First-principles data

Crystal  Space group  Method  Result
InMg2Pd3  P-3m1, trigonal  r²SCAN  mean atoms-in-molecules (AIM) basin volume for Mg 5.6 Å³; mean atoms-in-molecules (AIM) basin volume for Pd 23.2 Å³; mean atoms-in-molecules (AIM) basin volume for In 17.1 Å³
Ca3Cu3Ga8  Immm, orthorhombic  r²SCAN  mean atoms-in-molecules (AIM) basin volume for Ca 13.4 Å³; mean atoms-in-molecules (AIM) basin volume for Cu 16.2 Å³; mean atoms-in-molecules (AIM) basin volume for Ga 20.1 Å³
CuZr2  C2/m, monoclinic  r²SCAN  mean atoms-in-molecules (AIM) basin volume for Zr 19.3 Å³; mean atoms-in-molecules (AIM) basin volume for Cu 19.8 Å³
AsLaSe3  Pnma, orthorhombic  r²SCAN  mean atoms-in-molecules (AIM) basin volume for La 21.6 Å³; mean atoms-in-molecules (AIM) basin volume for As 17.7 Å³; mean atoms-in-molecules (AIM) basin volume for Se 27.8 Å³
AmHfO6SrTi  F-43m, cubic  r2SCAN+U  mean atoms-in-molecules (AIM) basin volume for Sr 16.3 Å³; mean atoms-in-molecules (AIM) basin volume for Am 19.7 Å³; mean atoms-in-molecules (AIM) basin volume for Hf 9.4 Å³; mean atoms-in-molecules (AIM) basin volume for Ti 6.7 Å³; mean atoms-in-molecules (AIM) basin volume for O 12.9 Å³
MnSi2VY  I-4m2, tetragonal  r²SCAN  mean atoms-in-molecules (AIM) basin volume for Y 15.1 Å³; mean atoms-in-molecules (AIM) basin volume for V 12.3 Å³; mean atoms-in-molecules (AIM) basin volume for Mn 14.4 Å³; mean atoms-in-molecules (AIM) basin volume for Si 21.2 Å³
Li3UO4  I4/mmm  r2SCAN+U  mean atoms-in-molecules (AIM) basin volume for Li 3.1 Å³; mean atoms-in-molecules (AIM) basin volume for U 15.2 Å³; mean atoms-in-molecules (AIM) basin volume for O 14.8 Å³
Cl2NpS2  C2/m, monoclinic  r2SCAN+rVV10  mean atoms-in-molecules (AIM) basin volume for Np 18.2 Å³; mean atoms-in-molecules (AIM) basin volume for S 27.0 Å³; mean atoms-in-molecules (AIM) basin volume for Cl 29.3 Å³
CoPdSn4  P4/mmm, tetragonal  r²SCAN  mean atoms-in-molecules (AIM) basin volume for Co 15.1 Å³; mean atoms-in-molecules (AIM) basin volume for Pd 20.7 Å³; mean atoms-in-molecules (AIM) basin volume for Sn 22.4 Å³
B2IrMo2  P4/mbm, tetragonal  r²SCAN  mean atoms-in-molecules (AIM) basin volume for Mo 12.2 Å³; mean atoms-in-molecules (AIM) basin volume for Ir 16.3 Å³; mean atoms-in-molecules (AIM) basin volume for B 7.8 Å³
Ag6Pt5  C2/m, monoclinic  r²SCAN  mean atoms-in-molecules (AIM) basin volume for Pt 17.6 Å³; mean atoms-in-molecules (AIM) basin volume for Ag 15.1 Å³
CrCsO2P2SSe4  C2, monoclinic  r2SCAN+rVV10  mean atoms-in-molecules (AIM) basin volume for Cs 38.0 Å³; mean atoms-in-molecules (AIM) basin volume for Cr 14.3 Å³; mean atoms-in-molecules (AIM) basin volume for P 12.4 Å³; mean atoms-in-molecules (AIM) basin volume for O 16.1 Å³; mean atoms-in-molecules (AIM) basin volume for Se 31.9 Å³; mean atoms-in-molecules (AIM) basin volume for S 27.2 Å³